Computed values

r²SCAN+rVV10 and r²SCAN predicts that Mg3In2Se6 (space group No. 146) has an electron Frohlich coupling of 0.714, an electron polaron binding of 20 meV, an electron polaron mass of 0.22 m_e, a hole Frohlich coupling of 1.74 and a hole polaron binding of 51 meV.
r²SCAN+rVV10 predicts that a cubic ScPt3(110)/orthorhombic GeSe(001) junction has a shortest distance across of 2.44 Å and an interface dipole of 0.879 eV.